DFT results

compound & symmetry & system & method & result \\
\hline
AgCuHgSnS4 & I-4 & - & r2SCAN & cell parameter a 5.737 Å; lattice parameter c 11.14 Å; density 5.604 g/cm³; mean distance to the closest neighbouring atom 2.378 Å \\
LiCuAl2Se2S2 & P-4 & (2+2) SL & HSE06 & calculated energy band gap 3.43 eV \\